According to r2SCAN with HSE06 band edges, an Al dopant on a Ge site (AlGe) in CuY3GeSe7 (P63, hexagonal) (under the most favorable growth conditions for the defect) has a formation energy with Fermi level at valence band top (charge 0) of 1.24 eV and a formation energy with Fermi level at valence band top (charge -1) of 1.28 eV.
According to r2SCAN+rVV10 with HSE06 band edges, a Sn dopant on an As site (SnAs) in Ba3As14 (P21/c, monoclinic) (crystallographic site 4e at (0.34, 0.72, 0.72), synthesis conditions most favoring the defect) (remark: further charges may be stable) has a formation energy with Fermi level at valence band top (charge +1) of 1.22 eV, a formation energy with Fermi level at valence band top (charge 0) of 0.95 eV and a formation energy with Fermi level at valence band top (charge -1) of 1.33 eV.
At the r2SCAN with HSE06 band edges level, a missing O atom (VO) in HfLi2O3 (C2/c, monoclinic) (Wyckoff site 8f, x = 0.23, y = 0.42, z = 0.51, optimal growth conditions for forming this defect) shows a formation energy with Fermi level at valence band top (charge +2) of -6.94 eV, a formation energy with Fermi level at valence band top (charge +1) of -3.25 eV, a formation energy with Fermi level at valence band top (charge 0) of 1.32 eV, a formation energy with Fermi level at valence band top (charge -1) of 7.20 eV and a formation energy with Fermi level at valence band top (charge -2) of 13.12 eV.
According to r2SCAN with HSE06 band edges, a missing N atom (VN) in Ca4SiN4 (P21/c, monoclinic) (crystallographic site 4e at (0.4, 0.53, 0.6), synthesis conditions most favoring the defect) (remark: further charges may be stable) has a formation energy with Fermi level at valence band top (charge +3) of -2.51 eV, a formation energy with Fermi level at valence band top (charge +2) of -2.15 eV and a formation energy with Fermi level at valence band top (charge +1) of -0.97 eV.
At the r2SCAN with HSE06 band edges level, a N dopant on a S site (NS) in HgAg2GeS4 (I-42m, tetragonal) (under the most favorable growth conditions for the defect) shows a formation energy with Fermi level at valence band top (charge -1) of 3.98 eV.
At the r2SCAN+rVV10 with HSE06 band edges level, a F dopant on a Te site (FTe) in Ga2Te5 (Cmc21, orthorhombic) (Wyckoff position 4a at (0, 0.14, 0.57), chemical potentials most favourable to the defect) shows a formation energy with Fermi level at valence band top (charge +1) of 0.53 eV, a formation energy with Fermi level at valence band top (charge 0) of 1.41 eV and a formation energy with Fermi level at valence band top (charge -1) of 1.98 eV.
According to r2SCAN with HSE06 band edges, a S dopant on an O site (SO) in Li2O (Pnma, orthorhombic) (under the most favorable growth conditions for the defect) (remark: further charges may be stable) has a formation energy with Fermi level at valence band top (charge +1) of 0.82 eV, a formation energy with Fermi level at valence band top (charge 0) of 1.94 eV, a formation energy with Fermi level at valence band top (charge -1) of 9.05 eV and a formation energy with Fermi level at valence band top (charge -2) of 16.36 eV.
According to r2SCAN with HSE06 band edges, a Mn dopant on a Ca site (MnCa) in CaOHCl (P63mc, hexagonal) (under the most favorable growth conditions for the defect) has a formation energy with Fermi level at valence band top (charge +2) of -3.14 eV, a formation energy with Fermi level at valence band top (charge +1) of -1.96 eV, a formation energy with Fermi level at valence band top (charge -1) of 6.88 eV, a formation energy with Fermi level at valence band top (charge -2) of 13.37 eV and a formation energy with Fermi level at valence band top (charge -3) of 19.52 eV.